Computed values

According to r²SCAN, AgBrCl₂Tl₂ (No. 62) has a unit-cell volume (24 atoms) of 727.2 Å³.
At the PBEsol level, GeO₆Si₂ (No. 21) shows a cell volume V of 267.6 Å³ and a number of formula units Z of 2.
At the PBEsol level, Ca₃LiMg₃S₇SeY (No. 160) shows a unit cell volume (hexagonal axes, Z = 3) of 968.2 Å³.
At the PBEsol level, InLa₂O₂ (No. 139) shows a cell volume (10 atoms) of 230.5 Å³.
According to PBE, CdMgTe₃Zn (No. 44) has a unit cell volume (12 atoms) of 396.9 Å³.
At the PBEsol level, Al₂Ga₂In₂N₅Sb (No. 5) shows a unit cell volume (Z = 4) of 698.9 Å³.
According to MACE-MPA-0+D3(BJ) (machine-learned potential), Al₂O₁₁Si₃Sn (No. 1) has a cell volume V (17 atoms) of 232.2 Å³ and a volume per atom of 13.66 Å³.
According to r²SCAN, Al₆CrO₂₄SiV₄ (No. 1) has a unit cell volume (36 atoms) of 419.0 Å³ and a volume per atom of 11.64 Å³.
According to PBE, BPt₂Y (No. 122) has a unit cell volume (16 atoms) of 276.8 Å³ and a volume per atom of 17.30 Å³.
According to PET-MAD-S 1.6+D3(BJ) (machine-learned potential), ZrSnPtS6 (P3m1) has a unit cell volume of 190.6 Å³ and a number of formula units Z of 1.
According to OFR2, Au₂NbW (No. 47) has a unit cell volume (4 atoms) of 66.04 Å³ and a volume per atom of 16.51 Å³.
According to PBEsol, Ga₂InP₃ (No. 156) has a volume of the conventional unit cell of 130.9 Å³ and a number of atoms in the cell of 6.
According to HSE06, Ga4B3N7 (R3) has a unit cell volume (hexagonal axes) of 364.9 Å³ and a number of formula units Z of 3.
At the PBEsol+D3(BJ) level, Ga₂SSe₃Zn (No. 1) shows a unit cell volume of 152.5 Å³ and a number of formula units Z of 1.
According to LDA, ZrCuSiAs-type AsLaOZn has a unit-cell volume of 144.2 Å³ and a number of atoms in the cell of 8.
According to PBE, AlNO₄ (No. 154) has a conventional cell volume of 184.4 Å³, a number of formula units Z of 3 and a volume per atom of 10.24 Å³.